Calculated properties

EuMn4Al8 (space group I4/mmm) | r²SCAN | interband ε2 (3 eV): 16 | interband ε2 (5 eV): 10
rhombohedral CoGa₄Ir₂ (space group R-3m) | r²SCAN | interband ε2 (3 eV): 9.3 | interband ε2 (5 eV): 6.6